monoclinic CoO6RuSr2 in No. 12 by HSE -> sizes of the largest moments within atomic spheres (Co) 3.02 μB, sizes of the largest moments within atomic spheres (Ru) 1.59 μB, sizes of the largest moments within atomic spheres (O) 0.21 μB
SrRu2O6 in P-31m, +2.25% shear strain between [1-100] and [0001] by GGA-PBEsol -> lowest optical phonon at the zone centre (negative if imaginary) 100.9 cm⁻¹
tetragonal SnZn2Zr in No. 123 by r²SCAN -> colour CIELAB (L*) 78, colour CIELAB (a*) -2, colour CIELAB (b*) -1, colour CIELAB (C*) 2
amorphous Zn48Ge30Ga12W10 oxide by r2SCAN+rVV10 (remark: a learned potential made the glass; this method failed its lab check; its conductivities tend to be low) -> Allen-Feldman thermal conductivity at 300 K 0.658 W/(m K), thermal diffusivity at 300 K 0.274 mm²/s